Computed values

Ti3InCN (P-3m1) was studied in DFT-r2SCAN, where its shear modulus G equals 120 GPa, its Young's modulus (Y) equals 290 GPa, its negative ratio of transverse to axial strain equals 0.21, its crystallographic density D_x equals 6.04 g/cm3, its modulus of hydrostatic compression equals 168 GPa and its A^U equals 0.05.

Within DFT-r2SCAN, Sc3Zr3TaN8 (R-3m, rhombohedral) is found to have a plasma frequency of 4.66 eV, a Fermi velocity v_F (rms) of 8.12 ×10⁵ m/s, a bulk resistivity × electron mean free path of 18.4 ×10⁻¹⁶ Ω m², a minimum plasma frequency of 4.64 eV, a plasma frequency along the direction where it is highest of 4.66 eV and a resistivity scaling figure of merit ρλ for the best axis of 18.1 ×10⁻¹⁶ Ω m².

Within DFT-HSE06, AgInMo2O8 (C2, monoclinic) is found to have a net spin moment of 0.00 μ_B/atom.

Within DFT-r2SCAN, YIr2AlB (Cmcm) is found to have a N(E_F) of 0.40 per eV per atom.

Within DFT-r2SCAN, K2SrCr2O8 (R-3m, rhombohedral) is found to have a bulk modulus divided by modulus of rigidity of 2.27, a v_l of 4.62 km s⁻¹, a S-wave velocity V_S of 2.43 km s⁻¹, a mean acoustic wave velocity of 2.72 km s⁻¹, a characteristic Debye temperature Θ of 329 K and a lower limit of lattice thermal conductivity of 0.87 W/m·K.

Within r2SCAN+rVV10, ThTe3 (P21/m, monoclinic) (evaluated at temperature T = 300 K) is found to have a median phonon group velocity (heat-carrying modes, κ_max direction) of 1.2 km s⁻¹ and a median lifetime of the phonons responsible for heat conduction along the easiest heat-flow direction of 21 ps.

SrPt2Ga (R-3m) was studied in DFT-r2SCAN, where its L* value equals 80, its colour parameter a* equals 1, its yellowness (b*) equals 7 and its CIELAB chroma C* equals 7.

YBiO4 (P2/c, monoclinic) was studied in r2SCAN0, where its computed VBM–CBM gap equals 3.17 eV.

The (210) surface of orthorhombic Ca2Si (Pnma) was studied in r2SCAN+rVV10, where its surface energy γ equals 0.92 J m⁻².

Within optB86b-vdW, Ar (P63/mmc) (at 3 GPa) is found to have a lowest optical phonon frequency at Γ (imaginary shown as negative) of 67.58 1/cm.

Within DFT-r2SCAN, Y5RuAg2 (Pbam) is found to have a worst-axis resistivity scaling figure of merit ρ_0 × λ of 34.4 ×10⁻¹⁶ Ω m².

Within DFT-r2SCAN, YNiAuIn (F-43m, cubic) is found to have an E_f of -0.50 eV/atom.

ScCuZnIn (F-43m, cubic) was studied in DFT-r2SCAN, where its average Sc Bader charge equals 1.44 e, its average Cu Bader charge equals -0.73 e, its average Zn Bader charge equals -0.53 e and its average In Bader charge equals -0.18 e.

Within r2SCAN+rVV10, NaIn4I5 (I4/m, tetragonal) is found to have a formation energy relative to the convex hull of 55 meV per atom, a cohesive energy E_c of 2.56 eV/atom, a crystallographic density D_x of 4.73 g/cm3 and a DFT+SOC formation energy of -0.641 eV/atom.

RbTl2ZnBr5 (I4/mcm, tetragonal) was studied in r2SCAN shifted to the HSE06 gap + spin-orbit coupling, where its refractive index for 589 nm light polarised normal to the c axis equals 2.17 and its real part of the refractive index for E ∥ c at 589 nm equals 2.11.

Within DFT-r2SCAN, La4RhCu3 (Pmm2, orthorhombic) is found to have a computed VBM–CBM gap of 0.00 eV.

As measured, CdSe (α, P63mc) has a formation enthalpy of -146.8 kJ/mol (298.15 K, Knudsen/torsion effusion). CdSe (P63/mmc, hexagonal) (relaxed from the NiAs structure type) was studied in RPA@r2SCAN, where its E_f equals -0.61 eV/atom.

SnSiSe3 (R-3, rhombohedral) was studied in AM05, where its reciprocal of the direction-averaged inverse hole effective mass equals 0.573 mₑ.

Ni2MnIn(2 2 1) (Fm-3m, cubic) was studied in DFT-r2SCAN, where its surface energy γ equals 1.67 J m⁻².

Sn substituting for Mg in CaMgCu (P21/c) (1 in 8) was studied in mBEEF (remark: doubtful: it includes the strain energy of another functional's geometry), where its substitutional energy equals -1.05 eV.

Within DFT-r2SCAN, Li3MoN3(2 2 -1) (Cc, monoclinic) is found to have a surface energy γ of 0.98 J m⁻².

Within WC, NbWRuCo5 (Pmm2, orthorhombic) is found to have a computed VBM–CBM gap of 0.00 eV.

Within r2SCAN with HSE06 band edges, Tl on In2AsP(001) (remark: this method failed a lab check: a barrier's change between two contacts on one III–V crystal; this method failed a lab check: a barrier's change between two nitrides or other such compounds on Si or Ge) is found to have a Φ_Bn of 0.19 eV and a Φ_Bp of 0.56 eV.

Within DFT-HSE06, MgSnN2 (I-42d, tetragonal) is found to have a high-frequency dielectric constant ε_∞ of 5.29, a refr. index of 2.30, a linear birefringence of 0.076, a reflectance in the transparent region below the gap of 0.155 and an electronic contribution to the polarizability of 7.84 Å³ per formula unit.

Ba2NbS4 (I4/mmm, tetragonal) was studied in r2SCAN+rVV10, where its shear modulus G equals 34.4 GPa, its Young's modulus (Y) equals 88.3 GPa, its negative ratio of transverse to axial strain equals 0.28, its crystallographic density D_x equals 4.53 g/cm3, its modulus of hydrostatic compression equals 67.9 GPa and its A^U equals 0.56.

Ba6TeSe3S2 (C2/m, monoclinic) (evaluated at temperature T = 300 K) was studied in r2SCAN+rVV10, where its lattice thermal conductivity equals 3.2 W/m·K, its phonon thermal conductivity of the isotopically pure crystal equals 3.2 W/m·K, its lattice thermal conductivity of a polycrystal with 100 nm grains equals 2.1 W/m·K, its lattice component of thermal diffusivity equals 2.8 mm²/s, its constant-volume volumetric heat capacity ρc_v equals 1.12 MJ/(m³ K) and its heat-capacity-weighted anharmonic linewidth (% of frequency) equals 2.0.

Within DFT-r2SCAN, TbAsSe (Pnma, orthorhombic) (evaluated at temperature T = 300 K) (remark: metallic, and in good metals electrons carry most of the heat; the lattice part leaves out scattering by electrons, so may be too high) is found to have a κ_lat (a axis) of 2.9 W/m·K, a κ_L along b of 8.0 W/m·K and a κ_lat (c axis) of 6.8 W/m·K.

LaCoIn (Pnma, orthorhombic) was studied in DFT-r2SCAN, where its maximum spin moment within an atomic sphere equals 1.61 Bohr magnetons and its energy difference E_non-AM − E_AM between the most stable non-altermagnetic and altermagnetic orders equals -44 meV per magnetic atom.

Within DFT-r2SCAN, Ag2HfTeO6 (R3, rhombohedral) is found to have a r²SCAN bandgap excluding SOC of 1.18 eV.

Within MACE-MPA-0 (machine-learned potential), CSi7 (P-4m2, tetragonal) (-1.5% [110] uniaxial strain) is found to have an E_strained − E_unstrained of 0.803 meV per atom and a tension-positive uniaxial stress of -0.958 GPa.

Conduction-band electrons in Cs2LiVO4 (Cmc21, orthorhombic) was studied in r2SCAN + spin-orbit coupling (remark: The electrons are so heavy that they may hop rather than move in bands, which the calculation assumes), where its (S²σ/τ)_max at T = 300 K equals 7.1 ×10¹⁰ W/(m K² s), its (S²σ/τ)_max at T = 600 K equals 6.6 ×10¹⁰ W/(m K² s) and its (S²σ/τ)_max at T = 900 K equals 5.4 ×10¹⁰ W/(m K² s).

A neutral vacant Sr site in Sr3Ga3Ge2SbO14 (P321, trigonal) (Sr-rich conditions) was studied in DFT-r2SCAN, where its change in net magnetic moment equals 0.0 Bohr magnetons.